Simulation summary

* IrCo2 in C2/m: DFT (PBE) unit cell volume 147.6 Å³, number of formula units Z 4